1. tetragonal Nd2MnReSn2 (#115), at 4.5 GPa: PBEsol+DMFT largest persistent d-electron local moment in the paramagnet 3.081 Bohr magnetons, instantaneous d-shell moment (maximum over sites) 3.329 Bohr magnetons
2. beta-gallium selenide (#194): r²SCAN+rVV10 sum of the elastic compliance constants s11 and s12 at 0 K 8.02 1/TPa, compliance coefficient S13 (0 K) -2.21 1/TPa, compliance coefficient S33 (0 K) 31.2 1/TPa
3. (210)-oriented B2 FeCo surface (#221): DFT (r2SCAN) vacuum work function 4.34 eV
4. monoclinic Cu(C4H4N2)(SCN) (#4), p-type carriers: r²SCAN + SOC Seebeck coefficient at 300 K and a carrier concentration of 1e+18 cm⁻³ 682 uV/K, Seebeck coefficient at 300 K and a carrier concentration of 1e+19 cm⁻³ 484 uV/K, Seebeck coefficient at 300 K and a carrier concentration of 1e+20 cm⁻³ 288 uV/K, Seebeck coefficient at 300 K and a carrier concentration of 1e+21 cm⁻³ 105 uV/K
5. ZrRh0.75Co0.25P (Pnma), random alloy: DFT (r2SCAN) alloy formation energy relative to the end members 10.0 meV atom⁻¹, ΔH_mix/[x(1 − x)] 0.160 eV per shared site, crystal density 7.94 g/cm3, relative volume deviation from Vegard's law 0.2 %
6. barium monosilicide/InGaP2 (110) metal-semiconductor junction: r²SCAN with HSE06 band edges (remark: this method failed its lab check) n-type Schottky barrier height 0.47 eV, p-type Schottky barrier height 1.27 eV
7. rhombohedral Zr2SbS (#160): DFT (PBEsol) near-Fermi-level density of states (DOS, window half-width ≈ 0.2 eV) 0.577 states/eV per atom, average Fermi velocity 4.984 10⁵ m/s, Hill-averaged shear modulus GH 65.15 GPa, Young's modulus (Voigt–Reuss–Hill average) 166.4 GPa, elastic stiffness coefficient c11 187.6 GPa, elastic stiffness coefficient c12 69.35 GPa
8. trigonal Sr3TeSe2 (#164): r²SCAN+rVV10 Vzz(Te) 4.92 ×10²¹ V/m², η of the EFG at Te 0.00, Vzz(Se) -1.37 ×10²¹ V/m², η of the EFG at Se 0.00
9. wadeite (K2ZrSi3O9), Si(Zr) center: r²SCAN with HSE06 band edges ε(+1/0) − Ev 1.41 eV, donor ionization energy (+1/0) 5.27 eV
10. trigonal CaMgCo2Si2 (#164), at 6 GPa: DFT (r2SCAN) near-Fermi-level density of states (DOS, window half-width ≈ 0.2 eV) 0.316 states/eV per atom, DOS spin polarization near EF 30.48 %, largest local spin magnetic moment μ_spin 0.568 Bohr magnetons
11. C7H11NO5 (P-1), +1% uniaxial strain along [010]: HSE06+D3(BJ) computed min. direct gap 3.976 eV, tension-positive uniaxial stress 0.116 GPa
12. AlInAs2 (001) [zincblende (100)] grown on Sr3P4 (110): r²SCAN+rVV10 work per unit area to separate the interface into two free surfaces 0.937 J/m^2, shortest interatomic distance across the interface 2.49 Å, interface dipole 1.60 eV
13. rhombohedral NaTlO2 (#166): DFT (r2SCAN) net magnetic moment μ 0.00 μB/atom
14. triclinic MnCl3 (manganese(III) chloride) (#2): r²SCAN+U+rVV10 hole mass 21° off [1−11] 6.2 mₑ, hole effective mass at 16 degrees from the crystallographic c direction 16 mₑ, hole mass 10° off [110] 20 mₑ
15. hexagonal BaSr2Y6O12 (#174): DFT (r2SCAN) one-dimensional r.m.s. amplitude of vibration of barium atoms at 298 K 0.108 Å, one-dimensional r.m.s. amplitude of vibration of strontium atoms at 298 K 0.079 Å, one-dimensional r.m.s. amplitude of vibration of yttrium atoms at 298 K 0.067 Å, one-dimensional r.m.s. amplitude of vibration of oxygen atoms at 298 K 0.087 Å
16. alpha-platinum dioxide (#186), S(O) center, Wyckoff site 2b, x = 1/3, y = 2/3, z = 0.39, in equilibrium with the competing phases the host would decompose into: r²SCAN+rVV10 with HSE06 band edges E_form at the VBM (q = 0) 3.42 eV